Computed values

When Mn3B4 in Immm is calculated with GGA-PBEsol, the mean spin polarisation of a current that phonons alone scatter is -36 %, the largest spin polarisation along any direction of a current that phonons alone scatter is 54 %, the size of the mean spin polarisation of a current that phonons alone scatter is 36 % and the phonon-limited resistivity at 300 K along the best direction is 28.51 μΩ cm.